DFT results

r²SCAN's bands fitted to HSE06's (with spin-orbit coupling) gives GaZnAgS$_{3}$ (space group Cm, No. 8) an electronic band gap used (HSE06 hybrid functional, spin-orbit effects included) of 1.93 eV.
r²SCAN's bands fitted to HSE06's (with spin-orbit coupling) predicts that half-Heusler ZrIrAs (space group F-43m) (temperature: 300, bands: hse06, carriers: holes, doping: 19) has an electronic band gap used (HSE06 hybrid functional, spin-orbit effects included) of 0.88 eV.
r²SCAN's bands fitted to HSE06's (with spin-orbit coupling) predicts that BeCaSi$_{2}$As$_{4}$ (space group I$\bar{4}$, No. 82) has an electronic band gap used (HSE06 hybrid functional, spin-orbit effects included) of 1.48 eV.
r²SCAN's bands fitted to HSE06's (with spin-orbit coupling) gives In$_{2}$CuLiTe$_{4}$ (space group I$\bar{4}$, No. 82) an electronic band gap used (HSE06 hybrid functional, spin-orbit effects included) of 1.28 eV.
r²SCAN's bands fitted to HSE06's (with spin-orbit coupling) predicts that BeCu$_{2}$SiS$_{4}$ (space group I$\bar{4}$2m, No. 121) has an electronic band gap used (HSE06 hybrid functional, spin-orbit effects included) of 2.70 eV.
r²SCAN's bands fitted to HSE06's (with spin-orbit coupling) predicts that In$_{2}$Mg$_{3}$Se$_{6}$ (space group R$\bar{3}$m, No. 166) (temperature: 600, bands: hse06, carriers: electrons, doping: 19) has an electronic band gap used (HSE06 hybrid functional, spin-orbit effects included) of 1.44 eV.
r²SCAN's bands fitted to HSE06's (with spin-orbit coupling) predicts that ordered ZnAs$_{0.5}$P$_{0.5}$ (space group Pca2$_{1}$, No. 29) (temperature: 600, bands: hse06, carriers: electrons, doping: 19) has an electronic band gap used (HSE06 hybrid functional, spin-orbit effects included) of 1.06 eV.